DFT results

Crystal	Symmetry	System	Functional	Sommerfeld coefficient [mJ/(mol K²)]
MoAl2	I4/mmm	-	PBEsol+DMFT	8.277
Pd2Ni2Zn3	R-3m	-	PBEsol+DMFT	11.620
V3MoN4	P-6m2	-	PBEsol+DMFT	7.864
La18Ir3Co2Ni	P-1	-	PBEsol+DMFT	48.46
δ3-molybdenum mononitride (MoN)	-	-	PBEsol+DMFT	1.842
arsenopyrite-type rhodium diantimonide (RhSb2)	-	-2.4% strain applied along the [100] axis	PBEsol+DMFT	0.390
YTiB4	Pmmm	1/1 SL	PBEsol+DMFT	3.834
Ta3MoSi2	Fmm2	-	PBEsol+DMFT	12.348
Au4Ni3	I4/mmm	-	PBEsol+DMFT	35.952
Co2PtAl3	-	slab model of the (110) surface, about 8 Å thick, orientation given in the ordered crystal's axes, with gallium in place of the outermost aluminum	PBEsol+DMFT	19.944
Ti3Mo2Si2C7	R3m	-	PBEsol+DMFT	5.66
Ti2SiN	R-3m	-	PBEsol+DMFT	6.696
Hf2ZrNi	P4/mmm	(110) slab, film 4.5 angstroms in thickness	PBEsol+DMFT	13.176
HfNb2S6	P-31m	-	PBEsol+DMFT	12.888
Hf4FeCu3	Pmmm	-	PBEsol+DMFT	20.024
CoNiCuAl3	P4mm	(110) slab, film 4.1 angstroms in thickness	PBEsol+DMFT	11.058